r2SCAN+rVV10 predicts that the neutral Ag vacancy (VAg) in monoclinic Ag₂Ga₂Se₃S [#5] has a change in net spin moment caused by a single vacancy of 0.00 μ_B.
r²SCAN predicts that the neutral N vacancy (VN) in tetragonal Y₃Co₂B₂N₃ [#139] has a change in net spin moment caused by a single vacancy of 0.00 μ_B.
r2SCAN+rVV10 gives the neutral Ag vacancy (VAg) in tetragonal Ag₂PbBeS₄ [#82] a change in net spin moment caused by a single vacancy of 0.00 μ_B.
r²SCAN predicts that the neutral Ni vacancy (VNi) in tetragonal NiGa₂ [#139] has a change in net spin moment caused by a single vacancy of 0.00 μ_B.
r²SCAN predicts that a neutral N vacancy in Ni3ZnN [Pm-3m] has a change in net spin moment caused by a single vacancy of 0.00 μ_B.
r²SCAN gives the neutral O vacancy (VO) in orthorhombic CrNbO₄ [#60] a change in net spin moment caused by a single vacancy of 0.00 μ_B.
r²SCAN predicts that the neutral N vacancy (VN) in tetragonal CrTi₄N₅ [#139] has a change in net spin moment caused by a single vacancy of 0.89 μ_B.